Computed values

ZrMnAl5 (space group P4/mmm); r²SCAN; interband part of Im ε(ω) at a photon energy of 3 eV 14; interband part of Im ε(ω) at a photon energy of 5 eV 14
Au2Zn2Bi (space group I4/mmm); r²SCAN; interband part of Im ε(ω) at a photon energy of 0.5 eV 76; interband part of Im ε(ω) at a photon energy of 0.75 eV 47; interband part of Im ε(ω) at a photon energy of 1 eV 47; interband part of Im ε(ω) at a photon energy of 1.25 eV 42; interband part of Im ε(ω) at a photon energy of 1.5 eV 32; interband part of Im ε(ω) at a photon energy of 2 eV 22